Simulation summary

[Boltzmann equation in r2SCAN+rVV10, with Hg's mass set to 112.4] HgZnSn2As4 in I-4, temperature: 300, mass of: Hg, mass: 112.4 (remark: without scattering by electrons): r2SCAN Boltzmann-transport lattice thermal conductivity κ_lat at 300 K, averaged over x, y and z, with the mass of one element artificially changed = 5.25 W/m-K, maximum directional κ_L at 300 K from the r2SCAN phonon Boltzmann transport equation with one element's mass modified = 5.39 W/m-K, smallest principal component of the lattice thermal conductivity tensor at 300 K from the Boltzmann transport equation with r²SCAN and a modified mass for one element = 4.97 W/m-K, ratio of maximum to minimum directional lattice thermal conductivity at 300 K from the Boltzmann transport equation with r2SCAN and an altered atomic mass for one element = 1.09, mean phonon thermal conductivity of the isotopically pure crystal at 300 K from the Boltzmann transport equation in r2SCAN, with the mass of one element altered = 5.29 W/m-K, a-axis lattice thermal conductivity κ_lat at 300 K with mass substitution on one element (r2SCAN, phonon BTE) = 5.39 W/m-K